First-principles data

Within SevenNet-l3i5 (machine-learned potential), Ta₄WN₅ in P6̄m2, hexagonal is found to have a Voigt–Reuss–Hill shear modulus of 151.4 GPa, an isotropic Young's modulus in the Voigt–Reuss–Hill (VRH) scheme of 388.1 GPa, a single-crystal elastic constant C11 of 497.7 GPa, a single-crystal elastic constant C12 of 232.4 GPa, a single-crystal elastic constant C13 of 137.5 GPa and a single-crystal elastic constant C33 of 657.0 GPa.